First-principles data

r²SCAN+rVV10 gives lutetium(III) chloride (LuCl₃) (space group R-3) a calculated band gap of 5.32 eV.
r²SCAN+rVV10 predicts that Sr₂CaZn₂Ge₂ (space group R-3m) has a calculated band gap of 0.00 eV.
hybrid DFT (HSE06) gives Cs4As2O5 (space group Cm) a calculated band gap of 3.88 eV.
r²SCAN+rVV10 gives BaSrAs2 (space group P-62m) a calculated band gap of 0.31 eV.
HSE12 predicts that Nb2Mo2C3 (space group R-3m) (2 + 2 superlattice) has a calculated band gap of 0.00 eV.
DFT (r2SCAN) predicts that HfRuTiSi₂ (space group I-4m2) has a calculated band gap of 0.00 eV.
hybrid DFT (HSE06) predicts that C11H9ClN4OS2 (space group P-1) has a calculated band gap of 3.66 eV.
DFT (r2SCAN) gives Sr₂Ag₃ZnGa₄ (space group P-4m2) a calculated band gap of 0.00 eV.